SnRhMg in P4/nmm, no. 129 was studied in r2SCAN, where its bulk modulus K equals 84 GPa.

HoSe2 in P4/nmm, no. 129 was studied in r2SCAN, where its bulk modulus K equals 85 GPa.

Li2InGaSe4 in I-4 was studied in PET-OMat-S (machine-learned potential), where its bulk modulus K equals 33 GPa.

Within r2SCAN+rVV10, TiGeTe4 in P2/m, no. 10 is found to have a bulk modulus K of 33 GPa.